At the rVV10 level, CaMnBr₆ [C2] shows a cell volume (Z = 2) of 480.9 Å³ and a volume per atom of 30.06 Å³. At the PBEsol level, ScTaO₄ [I4₁/a] shows a cell volume (24 atoms) of 257.5 Å³ and a volume per atom of 10.73 Å³. According to rev-vdW-DF2, GeAs4Te7 [P3m1] has a cell volume of 336.4 Å³ and a number of atoms in the cell of 12. According to PBEsol, AgAu₂Pt [F-43m] has a cell volume (16 atoms) of 262.2 Å³ and a volume per atom of 16.39 Å³. At the r²SCAN level, Ti₂CSn MAX phase shows a cell volume of 119.1 Å³ and a number of formula units Z of 2. According to r²SCAN, Li3AuO3 [P42/mnm] has a cell volume (Z = 4) of 295.4 Å³ and a volume per atom of 10.55 Å³. At the PET-MAD-S 1.6 (machine-learned potential) level, ScGaAl [Pnma] shows a cell volume (Z = 4) of 214.7 Å³. At the PBEsol level, Ga4Al3N4As3 [Imm2] shows a cell volume (28 atoms) of 420.4 Å³. At the AM05 level, Y2In3N5 [R-3m] shows a cell volume (hexagonal axes) of 396.5 Å³, a number of formula units Z of 3 and a volume per atom of 13.22 Å³. At the r²SCAN level, HfW₂SiC₄ [P3m1] shows a cell volume (Z = 1) of 104.0 Å³. At the PBEsol level, Zr₅CdPb₃ [P6₃/mcm] shows a cell volume of 394.9 Å³ and a number of formula units Z of 2. At the r²SCAN level, Li₂Cd₅O₅ [Amm2] shows a cell volume of 359.3 Å³, a number of atoms in the cell of 24 and a volume per atom of 14.97 Å³.